Crystal, Space group, Case, Functional, Sommerfeld constant [mJ/(mol K²)]
Al2AgPtTi2, #187, -, PBEsol+DMFT, 15.732
Cr2Zr2CN3, #44, at the lattice parameters of Zr2Mo2CN3, PBEsol+DMFT, 47.672